Simulation summary

Q: What does r²SCAN+rVV10 shifted to the HSE06 gap give for C6O3N6 in P21?
A: The long-wavelength refractive index is 1.84, the high-frequency dielectric constant ε∞ is 3.40, the refractive index at a wavelength of 589 nm is 1.91, the birefringence Δn at long wavelengths is 0.408, the Δn at 589 nm is 0.466 and the constringence is 18.

Q: What does r²SCAN+rVV10 shifted to the HSE06 gap give for C₈H₁₁Br₃Ti in P-1?
A: The long-wavelength refractive index is 1.85, the high-frequency dielectric constant ε∞ is 3.44, the refractive index at a wavelength of 589 nm is 1.93, the birefringence Δn at long wavelengths is 0.034, the Δn at 589 nm is 0.042 and the constringence is 14.